Crystal & Symmetry & Method & Result \\
\hline
Am2Cl8K & P-1, No. 2 & r2SCAN+rVV10 & magnetization 0.40 T; spin polarization P at the Fermi energy 100 % \\
Co3Pt5 & Cmmm, No. 65 & r²SCAN & magnetization 0.85 T; spin polarization P at the Fermi energy -42 % \\
F12K2LiZn3 & R-3m, No. 166 & r²SCAN & magnetization 0.14 T; spin polarization P at the Fermi energy -100 % \\
C10H10CuN2O6P2 & P-1 & r2SCAN+rVV10 & magnetization 0.037 T \\
Cs2H4O20P6U3 & C2/m, No. 12 & r2SCAN+U & magnetization 0.13 T \\
LaMgFe2O6 & P1 & r2SCAN+U & magnetization 0.42 T \\
CaCrNiP2 & I-4m2, No. 119 & r²SCAN & magnetization 0.28 T; spin polarization P at the Fermi energy 68 % \\
Au3C3Sc4Y2 & C2/c, No. 15 & r²SCAN & magnetization 0.070 T; spin polarization P at the Fermi energy 31 % \\